| compound | space group | case | method | remark | surface ionization energy [eV] |
|---|---|---|---|---|---|
| Cu2MgSiS4 | I-42m | (105) surface, ending in S over Cu, Si, S and S, from the bulk band edges | hybrid DFT (HSE06) | - | 5.95 |
| MgGa2TeSe3(001) | P1 | terminated by a half-occupied layer of Ga, with 2 Se beneath, from the bulk band edges | hybrid DFT (HSE06) | - | 6.82 |
| BaCoF6(11-20) | R-3m | 10.9 Å thin film | hybrid DFT (HSE06) | doubtful: the cell isn't fully relaxed | 10.28 |
| CsSbClF3 | I-42m | (112) surface, ending in SbF2 over 2 F, from the bulk band edges | hybrid DFT (HSE06) | - | 6.69 |
| CsTaB2O6(010) | Pmn21 | O-terminated, with Cs and Ta beneath, from the bulk band edges | DFT (r2SCAN) | - | 5.87 |
| CaCuBi | Pnma | (010) surface, 6.9 Å film | PBEsol+D3(BJ) | - | 3.59 |
| lithium dihydrogen phosphite (LiH2PO3) | Pna21 | (210)-oriented surface, LiH3O2-terminated, with O beneath, from the bulk band edges | DFT (r2SCAN) | - | 7.78 |
| MnSnGeO6(110) | P42nm | terminated by 2 O, with O beneath, from the bulk band edges | r²SCAN+U | - | 7.29 |